First-principles data

[r²SCAN+rVV10] Ca₆GaSb₂ (space group P6̄2m, hexagonal): magnetic moment = 1.00 μB per formula unit
[GGA-PBEsol] gadolinium orthoferrite (GdFeO₃) (space group Pnma, orthorhombic) (remark: in its own antiferromagnetic order): magnetic moment = 0.00 μB per formula unit
[r2SCAN meta-GGA] ScHfTi2N4 (space group P3m1): magnetic moment = 0.00 μB per formula unit
[r2SCAN meta-GGA] ZrCd2 (space group I4/mmm) (remark: the magnetic order is undecided): magnetic moment = 0.00 μB per formula unit
[HSE06 hybrid DFT] Bi₂SeS₂ (space group R3̄m, rhombohedral): magnetic moment = 0.00 μB per formula unit
[r²SCAN+rVV10] C₁₂H₁₂CuN₄O₄ (space group C2/c, monoclinic): magnetic moment = 1.00 μB per formula unit
[MS2] HoRh (space group Pm-3m) (remark: 4f moments left out): magnetic moment = 0.00 μB per formula unit
[r2SCAN meta-GGA] Ca4GeN4 (space group C2/c): magnetic moment = 0.00 μB per formula unit
[GGA-PBE] K₂SnBi₂ (space group Ibam, orthorhombic): magnetic moment = 0.00 μB per formula unit
[r2SCAN meta-GGA] LiSmSn (space group P6₃mc, hexagonal) (remark: 4f moments left out): magnetic moment = 0.00 μB per formula unit
[optB88-vdW] Mn₂RhCoGe₂ (space group P6̄m2, hexagonal) (remark: another spin order may be lower): magnetic moment = 6.06 μB per formula unit
[DFT-LDA] BaRuTeO6 (space group P312) (remark: other calculations of this phase find no net moment): magnetic moment = 2.00 μB per formula unit
[r2SCAN meta-GGA] TcAl₄ (space group Cm, monoclinic): magnetic moment = 0.00 μB per formula unit
[r²SCANh] Li₂Zn₄W₄SiO₁₆F₆ (space group C2/m, monoclinic): magnetic moment = 0.00 μB per formula unit
[r2SCAN meta-GGA] ThCoGe (space group Cmcm, orthorhombic): magnetic moment = 0.79 μB per formula unit
[r²SCAN+rVV10] CsPb2F6 (space group Fm-3m): magnetic moment = 0.00 μB per formula unit
[GGA-PBEsol] MnFe₃PdNi (space group Pm, monoclinic) (remark: doubtful; another spin order may be lower): magnetic moment = 5.42 μB per formula unit
[r2SCAN meta-GGA] CaNi2O3(O2) (space group Pmmn): magnetic moment = 0.00 μB per formula unit
[DFT-LDA] Mn₄Al₁₁ (space group P1̄, triclinic): magnetic moment = 1.01 μB per formula unit
[r²SCAN+rVV10] YBr₃(ClO₂)₂ (space group C2/m, monoclinic): magnetic moment = 0.00 μB per formula unit
[r²SCAN+U] V₂MoO₅ (space group P2/c, monoclinic): magnetic moment = 4.0 μB per formula unit
[r²SCAN+rVV10] SrNi₂Ge₂ (space group I4/mmm, tetragonal): magnetic moment = 0.00 μB per formula unit
[revTPSS] Be3Mn4Si3O12S (space group P-43n) (remark: in its own antiferromagnetic order): magnetic moment = 0.00 μB per formula unit
[r2SCAN meta-GGA] Hf2CrNi9 (space group P4/mmm): magnetic moment = 2.48 μB per formula unit
[r²SCAN+rVV10] Cs₂GeICl₃ (space group Pnma, orthorhombic): magnetic moment = 0.00 μB per formula unit
[r2SCAN meta-GGA] RbLiFeSe₂ (space group I4̄m2, tetragonal): magnetic moment = 0.00 μB per formula unit
[GAM] Cs₂RbMnO₄ (space group Imm2, orthorhombic): magnetic moment = 2.0 μB per formula unit
[r2SCAN meta-GGA] NaAgSb (space group F4̄3m, cubic): magnetic moment = 0.00 μB per formula unit
[r2SCAN meta-GGA] Li₂ThGe₂ (space group P4/nmm, tetragonal): magnetic moment = 0.00 μB per formula unit
[r2SCAN meta-GGA] Fe₄GaGe₃ (space group R3, rhombohedral): magnetic moment = 7.70 μB per formula unit
[r2SCAN meta-GGA] TiIn (space group P4/mmm, tetragonal): magnetic moment = 0.00 μB per formula unit
[GGA-PBE] Ba2Mn3CuSb4 (space group I-42d): magnetic moment = 4.02 μB per formula unit